DFT results

- B5P2As2Sb (Imm2): SCAN unit cell volume 272.1 Å³, number of formula units Z 2, volume per atom 13.60 Å³
- Pd5AgSn2 (Pbam): DFT-r2SCAN unit cell volume 262.1 Å³, number of atoms in the cell 16
- TiNiSi3 (Cmmm): r2SCAN+rVV10 unit cell volume 281.1 Å³, number of formula units Z 4
- Sc5Hf3N8 (R-3m): DFT-r2SCAN unit cell volume (hexagonal axes, 48 atoms) 548.6 Å³
- MgCdAl4O8 (F-43m): MACE-MPA-0+D3(BJ) (machine-learned potential) unit cell volume 564.7 Å³, number of atoms in the cell 56, volume per atom 10.08 Å³
- Sc3TiAs4 (Cmmm): DFT-r2SCAN unit cell volume (16 atoms) 313.1 Å³, volume per atom 19.57 Å³
- Al3GaP2As2 (Pm): DFT-PBEsol unit cell volume (8 atoms) 172.4 Å³
- Ba3Ca2SnS6 (C2): DFT-PBEsol unit cell volume 659.4 Å³, number of formula units Z 2
- CuScSnS3 (Pnma): r2SCAN+rVV10 unit cell volume 462.2 Å³, number of formula units Z 4, volume per atom 19.26 Å³
- FrIrCl6 (R-3m): r2SCAN+rVV10 unit cell volume (hexagonal axes) 701.8 Å³, number of formula units Z 3, volume per atom 29.24 Å³
- Ga3PAs2 (Imm2): DFT-PBEsol unit cell volume 260.8 Å³, number of atoms in the cell 12
- Ti2RhAl3 (P3m1): MS0 unit cell volume 95.78 Å³, number of formula units Z 1
- HfSnSe4 (Cmmm): DFT-PBE unit cell volume (Z = 2) 335.3 Å³
- CsKIn2F6 (Pc): DFT-r2SCAN unit cell volume (20 atoms) 395.4 Å³, volume per atom 19.77 Å³
- In2AlN3 (P63mc): SevenNet-0 (machine-learned potential) unit cell volume 170.3 Å³, number of formula units Z 2
- LaRu3GeSi (P63/mmc): SevenNet-l3i5 (machine-learned potential) unit cell volume (12 atoms) 209.6 Å³
- ZnSiBi2 (P3m1): DFT-PBEsol unit cell volume 124.4 Å³, number of atoms in the cell 4
- Zn2STe (P3m1): HISS unit cell volume (12 atoms) 286.6 Å³
- InSnBi (P-43m): DFT-r2SCAN unit cell volume (Z = 4) 383.1 Å³
- K3Nb8O21 (P63/mcm): DFT-r2SCAN unit cell volume 878.1 Å³, number of formula units Z 2
- CaGa2SiN4 (I-42m): r2SCAN+rVV10 unit cell volume 185.2 Å³, number of atoms in the cell 16
- InGa2 (I4/mmm): BEEF-vdW unit cell volume 136.0 Å³, number of formula units Z 2, volume per atom 22.66 Å³
- FeMn3Co2Pt4 (Amm2): DFT-PBEsol (remark: not the ground state) unit cell volume (Z = 2) 265.6 Å³
- double perovskite Sr2InTaO6: DFT-r2SCAN unit cell volume (Z = 2) 268.4 Å³
- ZnTe (zinc telluride): DFT-r2SCAN unit cell volume (8 atoms) 228.5 Å³
- CdZnSe2 (P3m1): DFT-PBEsol unit cell volume 403.0 Å³, number of formula units Z 4
- NaLi3Be2F8 (Ima2): DFT-r2SCAN unit cell volume (56 atoms) 542.6 Å³
- Ta3VPt8Ni4 (I222): DFT-r2SCAN unit cell volume 457.8 Å³, number of atoms in the cell 32
- PbB2ZrS3O3 (P1): DFT-PBEsol unit cell volume (10 atoms) 168.1 Å³
- LaMnSbO (P4/nmm): DFT-PBE unit cell volume (8 atoms) 170.5 Å³
- Sc2InN3 (P-3m1): PET-MAD-S 1.6 (machine-learned potential) unit cell volume (12 atoms) 140.1 Å³
- Y2Au5P2 (P4/mmm): DFT-HSE06 unit cell volume (9 atoms) 172.8 Å³